Calculated properties

We ran PBE on Ba₂ZrVS₆ [P3̄m1, No. 164] and found that its cell volume V is 240.8 Å³, its number of formula units Z is 1 and its volume per atom is 24.08 Å³. When Pt [Fm3̄m, No. 225] is calculated with LDA, the cell volume V (4 atoms) is 58.90 Å³. We ran r²SCAN on hexagonal K₃Bi [P6₃/mmc, No. 194] and found that its cell volume V (8 atoms) is 361.7 Å³. We ran r²SCAN on Fr₂AmF₆ [P3̄m1, No. 164] and found that its cell volume V (9 atoms) is 195.5 Å³ and its volume per atom is 21.72 Å³. We ran r²SCAN on ScMg₂Pd₅ [I4/mmm, No. 139] and found that its cell volume V (16 atoms) is 250.7 Å³ and its volume per atom is 15.67 Å³. When In₆GaP₆Sb [R3m, No. 160] is calculated with r²SCAN, the cell volume V (hexagonal axes) is 1100 Å³, the number of formula units Z is 3 and the volume per atom is 26.19 Å³. We ran LDA on SnSi₅ [P3̄m1, No. 164] and found that its cell volume V (Z = 2) is 255.7 Å³ and its volume per atom is 21.31 Å³. When SnPb₄Se₄Te [R3m, No. 160] is calculated with rev-vdW-DF2, the cell volume V (hexagonal axes, Z = 3) is 897.2 Å³. We ran r²SCAN+rVV10 on Li₂MgSnTe₄ [I4̄, No. 82] and found that its cell volume V is 519.0 Å³ and its number of atoms in the cell is 16. We ran r²SCAN on Ag₃Zn₅Al₃ [P3m1, No. 156] and found that its cell volume V is 170.5 Å³, its number of formula units Z is 1 and its volume per atom is 15.50 Å³. When ordered WS₁.₅Se₀.₅ [Cm, No. 8] is calculated with PET-OMAD-S+D3(BJ) (machine-learned potential), the cell volume V (12 atoms) is 204.8 Å³. We ran PBEsol on RhAg [Pm3̄m, No. 221] and found that its cell volume V is 30.55 Å³, its number of formula units Z is 1 and its volume per atom is 15.27 Å³. We ran r²SCAN on rock-salt CaO [Fm-3m] and found that its cell volume V is 111.2 Å³ and its number of formula units Z is 4. We ran r²SCAN on YAg₃Al₂ [Cmmm, No. 65] and found that its cell volume V is 227.4 Å³, its number of atoms in the cell is 12 and its volume per atom is 18.95 Å³. When Nb2Rh [I4/mcm] is calculated with r²SCAN, the cell volume V is 205.0 Å³, the number of atoms in the cell is 12 and the volume per atom is 17.08 Å³. We ran WC on ordered TlCl₀.₅Br₀.₅ [P4/mmm, No. 123] and found that its cell volume V is 113.6 Å³, its number of atoms in the cell is 4 and its volume per atom is 28.40 Å³.